compound, space group, system, method, outer atoms move out from slab middle (S) [Å]
orthorhombic PtRb₂S₂, Immm, "(010)-oriented surface, terminated by S over Rb₂Pt", r2SCAN+rVV10, -0.15